We ran r2SCAN on Al3InP4 (P-43m, cubic) and found that its CBM shift per unit temperature at 300 K excluding lattice expansion is -0.17 meV/K, its CBM ZPR (fixed lattice) is -42 meV and its fixed-lattice ΔE_CBM(300 K) is -75 meV.
When arsenopyrite-type FeAsTe is calculated with r2SCAN, the temperature coefficient of the valence band edge at 300 K (fixed lattice) is 0.16 meV/K, the shift of the valence band top due to zero-point vibrations in a fixed cell is 30 meV and the VB edge energy shift ΔEv at 300 K excluding lattice expansion is 59 meV.